Simulation summary

formula & symmetry & theory & N_v at 300 K [cm^-3] & energy separation to the next valence band of the same spin [eV] & energy distance to the opposite-spin VBM [eV] \\
\hline
Fr5AmO6 & C2/m, monoclinic & r²SCAN & 3.8e+20 & 0.83 & 0.92 \\
NdMn3V4O12 & R-3 & r²SCAN+U & 8.7e+20 & 0.00 & 2.45 \\
C20H22CuO4 & P-1, triclinic & r²SCAN+rVV10 & 3.1e+20 & 0.34 & 0.10 \\
K2AgPuCl8 & P2/m, monoclinic & r²SCAN+rVV10 & 2.7e+20 & 0.19 & 0.16 \\
Mn2ZrSe4 & P4122, tetragonal & r²SCAN & 1.2e+19 & 0.00 & 0.24 \\
MnTiV4O12 & C2 & r²SCAN+U & 2.7e+20 & 0.04 & 1.92 \\
Ba2VS3F2 & Pnma, orthorhombic & r²SCAN & 1.5e+21 & 0.00 & 1.19 \\
MnWO3 & R-3 & r²SCAN+U & 4e+20 & 0.00 & 0.97 \\
RbCrCl3 & C2/c & r²SCAN+U+rVV10 & 5.3e+20 & 0.00 & 0.07 \\
perovskite YbNiO3 & P21/c, monoclinic & r²SCAN+U & 5e+19 & 0.00 & 0.70 \\
CsRbNpCl6 & P-31c, trigonal & r²SCAN+rVV10 & 1.7e+21 & 0.00 & 0.99 \\
Cs2NbIBr5 & I4mm, tetragonal & r²SCAN+rVV10 & 3e+19 & 1.80 & 1.35 \\
K2CoCl2F2 & C2/m, monoclinic & r²SCAN+U & 9.1e+20 & 0.35 & 0.34 \\
Fe2OF3 & Cmcm, orthorhombic & r²SCAN+U & 1.6e+21 & 0.32 & 1.34 \\
Cu2FeBr4 & I-42m & r²SCAN+U+rVV10 & 2.9e+20 & 0.00 & 0.08 \\
RbGeVTe3 & P21/m, monoclinic & r²SCAN+rVV10 & 8e+19 & 0.26 & 0.02 \\
GdY7O12 & I212121, orthorhombic & r²SCAN & 2.8e+20 & 0.00 & 0.16 \\
Rb2NiMnBr6 & Fm-3m, cubic & r²SCAN+U+rVV10 & 3.2e+20 & 0.00 & 0.01 \\
RbCoTeO6 & P312, trigonal & r²SCAN+U & 1.5e+20 & 0.28 & 0.36 \\
K2NbBr6 & I4/mmm & r²SCAN+rVV10 & 1.4e+20 & 1.57 & 1.67 \\
Ca2Gd2NiMnO8 & Cm & r²SCAN+U & 4.1e+19 & 0.04 & 0.64 \\
Nd2Co(SO4)2(TeO3)2 & P-1 & r²SCAN+U & 5e+20 & 0.06 & 0.09 \\
LaAgCu2F8 & I-4, tetragonal & r²SCAN & 1.3e+21 & 0.23 & 0.00 \\
K2CuF8 & C2/m, monoclinic & r²SCAN & 2e+21 & 0.61 & 0.50 \\